First-principles data

| Formula | Space group | System | Theory | Remark | Result |
|---|---|---|---|---|---|
| K2Sn(SO4)2 | R-3m | - | r2SCAN meta-GGA | - | electron effective mass 1.20 electron masses |
| ilmenite-type ZnGeO3 | R-3 | - | r2SCAN meta-GGA | - | mean linear thermal expansion (100 K) 4.0 ppm/K; mean linear thermal expansion (200 K) 6.9 ppm/K; mean linear thermal expansion (300 K) 8.5 ppm/K; mean linear thermal expansion (400 K) 9.3 ppm/K; mean linear thermal expansion (500 K) 9.8 ppm/K; mean linear thermal expansion (700 K) 10.3 ppm/K |
| LiAgPb2S3 | Cm | - | r2SCAN meta-GGA | - | bulk modulus 29 GPa |
| Cd2BeO3 | Cmc21 | 600 K | r2SCAN meta-GGA | - | lattice thermal conductivity (a) 2.5 W/(m K); lattice thermal conductivity (b) 2.8 W/(m K); lattice thermal conductivity (c) 3.2 W/(m K) |
| S | Cmcm | - | HSE06+D3 | - | lowest optical phonon at the zone centre (negative if imaginary) -78.38 cm⁻¹ |
| LiSi2N3 (30-1) | Cc | - | r2SCAN meta-GGA | - | surface energy 2.54 J/m² |
| ZrPtS2Se2 | C2/m | - | GW (G0W0 from HSE06) | - | theoretical smallest direct gap 1.396 eV |
| C16H28N2O5 | P1 | - | r²SCAN+rVV10 | - | elastic constant (C44) 5.1 GPa; elastic constant (C55) 14.2 GPa; elastic constant (C66) 6.8 GPa; elastic constant (C14) -1.5 GPa; elastic constant (C15) -4.2 GPa; elastic constant (C16) 2.8 GPa |
| Ba2Mn2S5 | C2/m | - | r2SCAN meta-GGA | - | quadrupole coupling size (Mn) 10.8 MHz; highest NQR line (Mn) 2.91 MHz |
| MnNi2Cu | P4/mmm | - | r2SCAN meta-GGA | - | volume 11.6 Å³ per atom |
| BiTiS2 | P3m1 | - | r²SCAN+rVV10 | - | band centre from the Fermi level (filled shells, S 3p) -4.03 eV |
| Sr3Au2Sn4 | C2/m | - | r2SCAN meta-GGA | - | elastic constant (C46) -3.9 GPa |
| Ba2AgAu6Si | R-3m | - | r2SCAN meta-GGA | - | field gradient Vzz (Si) 1.91 ×10²¹ V/m²; field gradient's asymmetry (Si) 0.01 |
| C14H11BrN2O4 | P-1 | - | r²SCAN+rVV10 | - | energy above hull 369 meV/atom; cohesive energy 5.02 eV/atom; density 1.85 g/cm³ |
| AgInI4 | I-4 | - | HSE06 hybrid DFT | - | theoretical band gap 2.82 eV |
| GaAl3O6 | P-1 | Mg on Ga's site | r²SCAN with HSE06 band edges | further charges may be stable | transition level above valence band (0/-1) 1.69 eV; transition level below conduction band (0/-1) 4.08 eV |
| Li3NpGe2Se6 | C2/m | - | r2SCAN meta-GGA | - | magnetic moment 0.00 μB per atom |
| Ni8Ga2Sb | C2/m | - | r2SCAN meta-GGA | - | interband ε2 (3 eV) 8.9; interband ε2 (5 eV) 9.5 |
| ZnHfN2 | I41/amd | electron transport | r²SCAN + spin-orbit coupling | - | highest power factor over relaxation time (300 K) 5.9 ×10¹⁰ W/(m K² s); highest power factor over relaxation time (600 K) 16 ×10¹⁰ W/(m K² s); highest power factor over relaxation time (900 K) 29 ×10¹⁰ W/(m K² s) |
| MnAuBr6 | C2/m | - | r²SCAN + spin-orbit coupling | - | magnetic anisotropy constant 0.10 MJ/m³; magnetic anisotropy energy 0.16 meV per magnetic atom |
| Ti3Sn | Pm-3m | +1.12% shear deformation between [110] and [001] | HSE06 hybrid DFT | - | theoretical band gap 0.00 eV |
| Sc6InAlN8 | R3m | - | DFT (PBEsol) | - | shear modulus (Hill average) 143.0 GPa; Young's modulus (Hill average) 350.6 GPa; elastic constant C11 421.8 GPa; elastic constant C12 120.0 GPa; elastic constant C13 100.5 GPa |
| melt-quenched amorphous Si0.63Y0.37O1.412N0.269 | - | - | a learned potential | - | density 3.572 g/cm³; number density 74.942 atoms/nm³; mean coordination of the cations 4.953 |
| V4FeRh | P4/mmm | - | r2SCAN meta-GGA | - | states at the Fermi level 0.76 per eV per atom |
| ThIrAl | P-62m | - | r2SCAN meta-GGA | - | states at the Fermi level per eV per atom of its element (Th 6d) 0.57; states at the Fermi level per eV per atom of its element (Th 5f) 0.21; states at the Fermi level per eV per atom of its element (Ir 5d) 0.24; states at the Fermi level per eV per atom of its element (Al 3p) 0.35 |
| ScInSn | Cmcm | - | r2SCAN meta-GGA | - | plasma frequency 4.72 eV; rms Fermi velocity 5.96 ×10⁵ m/s; resistivity times mean free path 15.2 ×10⁻¹⁶ Ω m²; lowest plasma frequency 3.97 eV; highest plasma frequency 5.95 eV; resistivity times mean free path along best axis 10.5 ×10⁻¹⁶ Ω m² |
| CuMg4O5 | I4/m | - | r²SCAN+rVV10 | - | density 4.31 g/cm³; energy above competing phases 44 meV/atom; cohesive energy 5.10 eV/atom |
| CuHg2InS4 | Pmn21 | - | r²SCAN + spin-orbit coupling | The undoped crystal's own electrons and holes change the coefficient by 10 μV/K or more up to 10¹⁹ per cm³ at 300 K, up to 10²⁰ at 600 K and up to 10²⁰ at 900 K, and the second set's often at heavier doping and lower temperature too. Those values, of which some even have their sign reversed, hang on the gap, and on giving electrons and holes the same relaxation time. r2SCAN usually makes a gap too narrow. HSE06 gives these bands a gap of 0.73 eV | undoped Seebeck coefficient (300 K) -82 μV/K; undoped Seebeck coefficient (600 K) -80 μV/K; undoped Seebeck coefficient (900 K) -81 μV/K |
| Sr2CaBi2 | P-3m1 | (10-11) surface, ending in Sr over Bi, from the bulk band edges | HSE06 hybrid DFT | - | surface electron affinity 2.18 eV |
| Yb5Pt3 | P63/mcm | - | r2SCAN meta-GGA | - | plasma frequency 1.68 eV; rms Fermi velocity 1.83 ×10⁵ m/s; resistivity times mean free path 36.6 ×10⁻¹⁶ Ω m²; lowest plasma frequency 1.42 eV; highest plasma frequency 2.10 eV; resistivity times mean free path along best axis 23.7 ×10⁻¹⁶ Ω m² |
| BaCuSeF | P4/nmm | using the BaCuTeF cell parameters | DFT (PBEsol) | - | mean distance to the nearest neighbour 2.623 Å; mean distance from the Se site to its 4 nearest neighbours 2.564 Å |
| Ag$_{2}$GaAlTe$_{4}$ | #82 | thulium substituting for silver, site 2a at 0 0 0, in the growth that favours it most | r²SCAN+rVV10 with HSE06 band edges | further charges may be stable | formation energy with Fermi level in mid gap 2.50 eV |